Formula	Symmetry	System	Method	Result
La4OsRhCl2	P2/m, no. 10	-	r2SCAN+rVV10	average imaginary part of the interband relative permittivity (800–2500 nm) 10
barium tungstate (BaWO4)	P2_1/c, no. 14	nitrogen on the oxygen site (N_O), 4e site (0.22, 0.73, 0.55)	r2SCAN with HSE06 band edges	zero-phonon transition energy for electron capture by the q = 0 defect 2.97 eV; relaxation energy for electron capture in charge state 0 1.30 eV; average phonon energy for electron capture in charge state 0 57 meV; Huang–Rhys factor S (lower bound, electron capture, q = 0) 22.7; classical NMP barrier (e⁻ capture, initial charge state 0) 0.53 eV; peak emission energy E_em for electron capture at charge 0 (if radiative) 1.67 eV
Ba3Al6Si2O16	C2, no. 5	-	r2SCAN meta-GGA	E_f -3.27 eV per atom
Ni2Rh	Cmcm	-	r2SCAN meta-GGA	colour parameter L* 87; a* value 1; b* value 0.00; metric chroma C*_ab 1
Zr3FeSi3	C2/m, no. 12	-	r2SCAN meta-GGA	C46 0.8 GPa
Mn6RuIr	P4/m, no. 83	-	r2SCAN meta-GGA	plasma energy ħω_p 3.39 eV; square root of the mean-square Fermi velocity 3.17 ×10⁵ m/s; ρλ 14.7 ×10⁻¹⁶ Ω m²; lowest Drude plasma frequency 3.32 eV; largest principal plasma frequency 3.52 eV; ρ_0λ along the best axis 13.7 ×10⁻¹⁶ Ω m²
Cs2CuVSe4	Fddd	-	r2SCAN + spin-orbit coupling	magnitude of the valence-band spin splitting 0.00 meV; α (VB spin splitting) 0.00 eV Å; conduction band spin-splitting energy 0.00 meV; k-linear conduction-band spin-splitting coefficient 0.00 eV Å
PdCu3Al4	P4/mmm, no. 123	-	r2SCAN meta-GGA	distance between the nearest copper and aluminum atoms 2.55 angstrom; distance between the nearest palladium and aluminum atoms 2.62 angstrom
YFeBC	P4/nmm, no. 129	-	r2SCAN meta-GGA	distance between the nearest boron and carbon atoms 1.47 angstrom; distance between the nearest iron and boron atoms 2.25 angstrom; distance between the nearest yttrium and carbon atoms 2.45 angstrom
C11H9N5O	P2_1, no. 4	-	r2SCAN+rVV10	energy above the convex hull 221 meV atom⁻¹; cohesive energy per atom 5.16 eV per atom; density ρ 1.55 g/cc
wurtzite magnesium telluride	P6_3mc, no. 186	neutral magnesium vacancy (V_Mg), Mg-rich growth conditions	r2SCAN+rVV10	ΔE_f 4.48 eV
PbYGaCl6	P4_2nm, no. 102	-	r2SCAN+rVV10 shifted to the HSE06 gap	ordinary-ray index of refraction at a wavelength of 589 nm 1.96; refractive index for 589 nm light polarised parallel to the c-axis 2.00
calcium peroxide (CaO2)	Immm, no. 71	n-type carriers	r2SCAN + spin-orbit coupling	maximum power factor divided by relaxation time at 300 K 17 ×10¹⁰ W/(m K² s); maximum power factor divided by relaxation time at 600 K 49 ×10¹⁰ W/(m K² s); maximum power factor divided by relaxation time at 900 K 80 ×10¹⁰ W/(m K² s)
(C6H10O4N2)Cl2	P-1, no. 2	-	r2SCAN+rVV10	electron effective mass m* 3.00 m_0
La2Pt4Ge3As	P-4m2	-	r2SCAN meta-GGA	As 4p projected DOS at the Fermi level (states/eV per As atom) 0.30
(C4H4N2)(C4H4O4)	P-1, no. 2	-	r2SCAN+rVV10	n(C 2p) per atom summed over filled states 2.6; mean energy of the filled carbon 2p states measured from the valence band edge -4.83 eV; n(H 1s) per atom summed over filled states 0.6; mean energy of the filled hydrogen 1s states measured from the valence band edge -5.75 eV; n(O 2p) per atom summed over filled states 4.7; mean energy of the filled oxygen 2p states measured from the valence band edge -3.09 eV